Ti2MnFe (space group P4/mmm), (110) surface, 4.1 Å film
functional: PBEsol
calculated bandgap energy: 0.00 eV

MoNbW4(100) slab (space group C2/m), 7.8 Å thick film
functional: PBEsol+DMFT
calculated bandgap energy: 0.00 eV

PbSn3O8 (space group P3221)
functional: r2SCAN
calculated bandgap energy: 1.59 eV

F8Hg2InTl (space group P-1)
functional: HSE06
calculated bandgap energy: 2.81 eV

CGaW2 (space group P63/mmc), fixed Cr2GaC cell
functional: SCAN
calculated bandgap energy: 0.00 eV

AsMg (space group Pbca)
functional: HSE06
calculated bandgap energy: 1.60 eV

C13H10O3 (space group P-1)
functional: HSE06
calculated bandgap energy: 3.73 eV

SrZnGa2 (space group Cmcm), (010) surface, 10.6 Å film
functional: r2SCAN
calculated bandgap energy: 0.00 eV

Mg3Hf2TaN6 (space group C2/m), (100) surface, 13.3 Å film
functional: r2SCAN
calculated bandgap energy: 0.00 eV

ordered NaBr0.75Cl0.25 (space group Pm-3m)
functional: HSE06
calculated bandgap energy: 5.73 eV

Ba(IO3)2·H2O (space group C2/c)
functional: vdW-DF-cx
calculated bandgap energy: 3.57 eV

BiCsKTl (space group F-43m)
functional: HSE06
calculated bandgap energy: 0.15 eV

AlIrU(10-10) slab (space group P-62m), 5.9 Å thick film
functional: r2SCAN
calculated bandgap energy: 0.00 eV

AlSe (space group P63/mmc)
functional: DD-r²SCANH with spin-orbit coupling
calculated bandgap energy: 2.26 eV

K2Sc2Se6Zr (space group C2/m)
functional: r²SCAN+rVV10
calculated bandgap energy: 1.37 eV

Al2GaIn3Sb6 (space group C2/m)
functional: TASK
calculated bandgap energy: 0.00 eV

BaFe2O6Sr (space group Fm-3m)
functional: PBEsol
calculated bandgap energy: 0.00 eV

F6Ge2Sn (space group C2/c)
functional: HSE06
calculated bandgap energy: 4.60 eV

F6LiPuRb2 (space group Fm-3m)
functional: HSE06
calculated bandgap energy: 4.05 eV

AlCa2GaO10Ta2 (space group C2)
functional: HISS+SOC
calculated bandgap energy: 6.24 eV

Na2PbSn4Zn (space group Cc)
functional: HSE06
calculated bandgap energy: 0.60 eV

Co3Ni2S8 (space group P63mc)
functional: HSE06
calculated bandgap energy: 0.00 eV

F11OV4 (space group P1)
functional: r²SCAN+U
calculated bandgap energy: 1.09 eV

rhombohedral LaAlO3 (space group R-3c), -4.5% biaxial strain in the (0001) plane, other dimensions held
functional: HSE06
calculated bandgap energy: 4.94 eV
experiment: unstrained LaAlO3 (perovskite, R-3c): band gap = 5.6 eV

AsCu3Se2Te2 (space group C2)
functional: HSE06
remark: doubtful
calculated bandgap energy: 0.26 eV

Ti3W2Zn (space group Cmmm)
functional: SG4
calculated bandgap energy: 0.00 eV

AgLuTe2 (space group R-3m)
functional: r²SCAN0
calculated bandgap energy: 2.45 eV

TiSiC2 (space group Pmc21), on the lattice of HfSiC2
functional: HSE06
calculated bandgap energy: 1.33 eV

CdTe (space group I-43d)
functional: r²SCAN+rVV10
calculated bandgap energy: 0.87 eV
experiment: CdTe (F-43m): band gap = 1.56 eV (0 K)

MgHgZnSe3 (space group P3m1)
functional: WC
calculated bandgap energy: 0.18 eV

Li3Y3Se2O12 (space group Ia-3d)
functional: HSE06
calculated bandgap energy: 4.87 eV

Al2GaIn3N6(100) slab (space group C2), 9.9 Å thick film
functional: rev-vdW-DF2
calculated bandgap energy: 0.79 eV